First-principles data

When Ti4GeC3 (space group P63/mmc) is calculated with r²SCAN, the resistivity times mean free path along worst axis is 16.8 ×10⁻¹⁶ Ω m². When YZnAl (space group P63/mmc) is calculated with r²SCAN, the resistivity times mean free path along worst axis is 20.4 ×10⁻¹⁶ Ω m².